First-principles data

Pt₅MgGe in #123 / r2SCAN / energy above the convex hull: 0.0 meV atom⁻¹ / cohesive energy Ec: 5.40 eV/atom / D(EF): 0.60 per eV per atom / Sommerfeld constant without mass enhancement: 9.87 mJ/(mol K²) / density: 16.06 g/cm^3 / E_form (SOC): -0.510 eV/atom
Be₈Pd₇Fe in #221 / r²SCAN, harmonic, at constant volume / harmonic phonon specific heat Cph at 298 K using the r2SCAN functional: 331 J/(mol K)
ZrLa₃O in #221 / r²SCAN+rVV10, harmonic, at constant volume / harmonic phonon specific heat Cph at 298 K using the r2SCAN functional: 118.0 J/(mol K)
Bi₃Pt₂Ca₃ in #63 / r²SCAN+rVV10 / energy above the convex hull: 36 meV atom⁻¹ / cohesive energy Ec: 4.16 eV/atom / D(EF): 0.31 per eV per atom / Sommerfeld constant without mass enhancement: 5.76 mJ/(mol K²) / density: 9.16 g/cm^3 / E_form (SOC): -0.795 eV/atom
AgCu3Se2 in C2/m / r2SCAN / energy above the convex hull: 64 meV atom⁻¹ / cohesive energy Ec: 3.36 eV/atom / D(EF): 0.03 per eV per atom / Sommerfeld constant without mass enhancement: 0.42 mJ/(mol K²) / density: 7.31 g/cm^3
half-Heusler CoZrSb / r2SCAN / isochoric heat capacity CV at T = 50 K: 14.7 J/(mol K) / isochoric heat capacity CV at T = 100 K: 43.2 J/(mol K) / isochoric heat capacity CV at T = 200 K: 64.2 J/(mol K) / isochoric heat capacity CV at T = 298 K: 69.6 J/(mol K) / isochoric heat capacity CV at T = 600 K: 73.5 J/(mol K) / isochoric heat capacity CV at T = 1000 K: 74.4 J/(mol K)
VFe₂Se₄ in #12 / r²SCAN+rVV10 / energy above the convex hull: 60 meV atom⁻¹ / cohesive energy Ec: 4.21 eV/atom / D(EF): 0.39 per eV per atom / Sommerfeld constant without mass enhancement: 6.37 mJ/(mol K²) / density: 5.93 g/cm^3
BeNiMn₂ in #129 / r²SCAN, quasi-harmonic to first order, at constant pressure, with the electrons' part, if any / heat capacity at constant pressure at 300 K (r2SCAN): 90.0 J/(mol K)
ordered Ca₀.₂₅Sr₀.₇₅S in #123 / PET-OMAD-S (machine-learned potential) / S_298.15: 66.42 J/(mol K)
IrTi₄Zr in #12, +0.75% equibiaxial strain in (001) / PBEsol+DMFT / γel: 20.598 mJ/(mol K²)
Au₅PtMg₆ in #71 / r2SCAN / energy above the convex hull: 7 meV atom⁻¹ / cohesive energy Ec: 3.41 eV/atom / D(EF): 0.28 per eV per atom / Sommerfeld constant without mass enhancement: 8.0 mJ/(mol K²) / density: 10.7 g/cm^3 / E_form (SOC): -0.650 eV/atom
Al₇Pt₃ in #229 / r2SCAN / energy above the convex hull: 61 meV atom⁻¹ / cohesive energy Ec: 5.03 eV/atom / D(EF): 0.27 per eV per atom / Sommerfeld constant without mass enhancement: 6.3 mJ/(mol K²) / density: 7.71 g/cm^3 / E_form (SOC): -0.807 eV/atom
sanguite (CuKCl₃) in #14 / r2SCAN / phonon entropy Sph(50 K): 29.0 J/(mol K) / phonon entropy Sph(100 K): 75.5 J/(mol K) / phonon entropy Sph(200 K): 145.0 J/(mol K) / phonon entropy Sph(298 K): 191.0 J/(mol K) / phonon entropy Sph(600 K): 276.0 J/(mol K) / phonon entropy Sph(1000 K): 339.0 J/(mol K)
Co₂SrSb₂(101) surface in #139, 12.0 Å thin film / PBEsol+DMFT / γel: 52.40 mJ/(mol K²)
PaY₂Tl₃S₆ in #12 / r²SCAN+rVV10 / energy above the convex hull: 77 meV atom⁻¹ / cohesive energy Ec: 4.99 eV/atom / D(EF): 0.45 per eV per atom / Sommerfeld constant without mass enhancement: 12.8 mJ/(mol K²) / density: 6.27 g/cm^3 / E_form (SOC): -1.535 eV/atom
Ag₂TlTeBr₈ in #10 / r²SCAN+rVV10 / energy above the convex hull: 63 meV atom⁻¹ / cohesive energy Ec: 2.36 eV/atom / D(EF): 0.16 per eV per atom / Sommerfeld constant without mass enhancement: 4.4 mJ/(mol K²) / density: 5.33 g/cm^3 / E_form (SOC): -0.421 eV/atom
C10H20CaN2O8S2 in P-1 / r²SCAN+rVV10 / phonon entropy Sph(50 K): 52 J/(mol K) / phonon entropy Sph(100 K): 150 J/(mol K) / phonon entropy Sph(200 K): 322 J/(mol K) / phonon entropy Sph(298 K): 469 J/(mol K) / phonon entropy Sph(600 K): 843 J/(mol K) / phonon entropy Sph(1000 K): 1221 J/(mol K)
Pt₄Sr₃Ge₄ in #71 / r2SCAN / energy above the convex hull: 36 meV atom⁻¹ / cohesive energy Ec: 4.86 eV/atom / D(EF): 0.39 per eV per atom / Sommerfeld constant without mass enhancement: 10.2 mJ/(mol K²) / density: 9.21 g/cm^3 / E_form (SOC): -0.873 eV/atom
Cu₆Sn₅ with 6/12 of the Cu sublattice occupied by Ni / r2SCAN / (V_compound − V_elements)/V_elements: -9.56 % / formation energy: -0.188 eV/atom / E_hull (compound itself excluded from the hull): -0.021 eV/atom
AuNi2InSn4 in P-3m1, -1% biaxial strain in the (11-20) plane / PBEsol+DMFT / γel: 8.408 mJ/(mol K²)
ordered TiTe₀.₅Se₀.₅ in #187, fixed Zr₂TeSe cell / PBEsol+DMFT / γel: 4.372 mJ/(mol K²)
Bi3OTe3 in P63/m / r²SCAN+rVV10, harmonic, at constant volume / harmonic phonon specific heat Cph at 298 K using the r2SCAN functional: 167.3 J/(mol K)
Co3CuAu4In4 in P2/m / PBEsol+DMFT / γel: 54.11 mJ/(mol K²)
BiSb₃Se₆ in #11 / r²SCAN+rVV10 / phonon entropy Sph(50 K): 87 J/(mol K) / phonon entropy Sph(100 K): 201 J/(mol K) / phonon entropy Sph(200 K): 353 J/(mol K) / phonon entropy Sph(298 K): 449 J/(mol K) / phonon entropy Sph(600 K): 620 J/(mol K) / phonon entropy Sph(1000 K): 747 J/(mol K)